Q: What does GGA-PBEsol give for SnGe2SiO8 [Pm, #6]?
A: The unit-cell volume is 116.2 Å³ and the number of formula units Z is 1.

Q: What does optB88-vdW give for MgLaPd2Al [I-4m2, #119]?
A: The volume of the conventional unit cell is 207.0 Å³, the number of atoms in the cell is 10 and the volume per atom is 20.70 Å³.

Q: What does GGA-PBE give for PbSn4Te5 [I4/mmm, #139]?
A: The volume of the conventional unit cell is 675.7 Å³, the number of formula units Z is 2 and the volume per atom is 33.79 Å³.

Q: What does GGA-PBEsol give for Cu2Al4AsPSe4 [C222, #21] (remark: doubtful: it relaxed to a cell whose proportions differ from the given one's by over 8%)?
A: The unit-cell volume (24 atoms) is 516.3 Å³.

Task: estimate the r2SCAN+SOC result for Mg2Sc2Cd3Zn [P-4m2].
Answer: unit cell volume (8 atoms) 160.4 Å³

Q: What does r²SCAN give for RhIn2Si2 [C2/m, #12]?
A: The unit cell volume is 369.8 Å³, the number of atoms in the cell is 20 and the volume per atom is 18.49 Å³.

Task: estimate the DFT-LDA result for CaCu [Pm-3m, #221].
Answer: conventional cell volume (Z = 1) 39.81 Å³ and volume per atom 19.90 Å³

Q: What does HSE give for CaAl2Bi2 [P63/mmc, #194]?
A: The cell volume (Z = 2) is 303.5 Å³.

Q: What does r²SCAN give for MnFeAl [P4/nmm, #129] (remark: doubtful)?
A: The cell volume V is 79.72 Å³ and the number of atoms in the cell is 6.

Task: estimate the r²SCAN result for Sr16Cu8O23 [P-1, #2].
Answer: volume of the conventional unit cell 695.6 Å³ and number of atoms in the cell 47

Task: estimate the r2SCAN+U+rVV10 result for FrFeI3 [C2/c, #15].
Answer: unit cell volume (20 atoms) 785.6 Å³

Q: What does r2SCAN+D3(BJ) give for ordered ZrS0.5Te1.5 [Cm, #8]?
A: The volume of the unit cell is 351.3 Å³, the number of atoms in the cell is 12 and the volume per atom is 29.28 Å³.